DFT results

Co$_\text{Ru}$ in Ru$_{2}$Al$_{3}$ (I4/mmm) (sublattice concentration 1/10) was studied in PBEsol+DMFT, where its highest long-lived on-site d-electron moment in the paramagnetic (PM) phase equals 0.090 μB and its max. instantaneous d moment equals 1.363 μB. Cu$_{3}$FeSe$_{2}$S$_{2}$ (Cmm2) (superlattice period 1 + 1) was studied in PBEsol+DMFT, where its highest long-lived on-site d-electron moment in the paramagnetic (PM) phase equals 2.237 μB and its max. instantaneous d moment equals 2.616 μB. V$_\text{Fe}^{0}$ in Hf$_{4}$FeZn$_{3}$ (P4/mmm) (32-atom simulation cell) was studied in PBEsol+DMFT, where its highest long-lived on-site d-electron moment in the paramagnetic (PM) phase equals 0.500 μB and its max. instantaneous d moment equals 1.772 μB. Within PBEsol+DMFT, CaF2-type CrO$_{2}$ is found to have a highest long-lived on-site d-electron moment in the paramagnetic (PM) phase of 2.069 μB and a max. instantaneous d moment of 2.395 μB. Within PBEsol+DMFT, a (111)-oriented surface of beta-Co (film thickness 6.0 Å) is found to have a highest long-lived on-site d-electron moment in the paramagnetic (PM) phase of 0.913 μB, a max. instantaneous d moment of 1.668 μB and a mass enhancement factor of 2.453. Mo2HfWS8 (P-6m2, hexagonal) was studied in PBEsol+DMFT, where its highest long-lived on-site d-electron moment in the paramagnetic (PM) phase equals 0.052 μB, its max. instantaneous d moment equals 1.738 μB and its mass enhancement factor equals 1.008. Within PBEsol+DMFT, MoWFe$_{8}$ (Cmmm) is found to have a highest long-lived on-site d-electron moment in the paramagnetic (PM) phase of 2.012 μB and a max. instantaneous d moment of 2.476 μB. Lu$_{3}$Ru$_{2}$Al (P4/mmm) (ε$_{biax}$ = -1.2% in the (001) plane) was studied in PBEsol+DMFT, where its highest long-lived on-site d-electron moment in the paramagnetic (PM) phase equals 0.090 μB, its max. instantaneous d moment equals 1.441 μB and its mass enhancement factor equals 1.058.